Calculated properties

YTe deposited on diamond(001)
functional: r²SCAN
γ_int: 3.72 J/m²